| compound | symmetry | functional | result |
|---|---|---|---|
| PbBa3F8 | I4/mmm | r²SCAN | electric field gradient Vzz at Pb -0.036 ×10²¹ V/m²; (Vxx − Vyy)/Vzz at the Pb site 0.00; electric field gradient Vzz at F 1.86 ×10²¹ V/m²; (Vxx − Vyy)/Vzz at the F site 0.08 |
| UCo3B2 | P6/mmm | r²SCAN | electric field gradient Vzz at Co -2.56 ×10²¹ V/m²; (Vxx − Vyy)/Vzz at the Co site 0.87; absolute value of the nuclear quadrupole coupling constant of cobalt 26.0 MHz; highest Co NQR frequency 5.12 MHz; electric field gradient Vzz at B -0.42 ×10²¹ V/m²; (Vxx − Vyy)/Vzz at the B site 0.00 |
| SnGaY4N | Cmcm | r²SCAN | electric field gradient Vzz at Ga -2.75 ×10²¹ V/m²; (Vxx − Vyy)/Vzz at the Ga site 0.07; absolute value of the nuclear quadrupole coupling constant of gallium 11.4 MHz; highest Ga NQR frequency 5.68 MHz; electric field gradient Vzz at Sn -6.37 ×10²¹ V/m²; (Vxx − Vyy)/Vzz at the Sn site 0.01 |
| AgPt2O6 | P-31m | r²SCAN | electric field gradient Vzz at Ag 2.73 ×10²¹ V/m²; (Vxx − Vyy)/Vzz at the Ag site 0.00; electric field gradient Vzz at O -12.2 ×10²¹ V/m²; (Vxx − Vyy)/Vzz at the O site 0.02; absolute value of the nuclear quadrupole coupling constant of oxygen 7.55 MHz; highest O NQR frequency 2.26 MHz |
| CaCrO4·H2O | Pbca | r²SCAN | electric field gradient Vzz at Ca 1.57 ×10²¹ V/m²; (Vxx − Vyy)/Vzz at the Ca site 0.86; absolute value of the nuclear quadrupole coupling constant of calcium 1.55 MHz; highest Ca NQR frequency 0.306 MHz; electric field gradient Vzz at Cr 1.87 ×10²¹ V/m²; (Vxx − Vyy)/Vzz at the Cr site 0.57 |
| OsRb2F8 | Imm2 | r²SCAN | electric field gradient Vzz at Rb -6.42 ×10²¹ V/m²; (Vxx − Vyy)/Vzz at the Rb site 0.55; absolute value of the nuclear quadrupole coupling constant of rubidium 20.7 MHz; highest Rb NQR frequency 10.9 MHz |
| SnRuCa4 | C2/c | r²SCAN | electric field gradient Vzz at Ru -1.08 ×10²¹ V/m²; (Vxx − Vyy)/Vzz at the Ru site 0.71; absolute value of the nuclear quadrupole coupling constant of ruthenium 12.0 MHz; highest Ru NQR frequency 3.33 MHz; electric field gradient Vzz at Sn 8.18 ×10²¹ V/m²; (Vxx − Vyy)/Vzz at the Sn site 0.38 |
| Re4Hf9Si | P6_3/mmc | r²SCAN | electric field gradient Vzz at Si -1.88 ×10²¹ V/m²; (Vxx − Vyy)/Vzz at the Si site 0.00 |